Computed values

CeEuCoH6 in F-43m / r2SCAN / maximum spin moment within an atomic sphere 6.68 μ_B
YIrCuSi2 in I-4m2, 193Ir Mössbauer spectroscopy / r2SCAN / δ(Ir) relative to metallic Ir 0.35 mm/s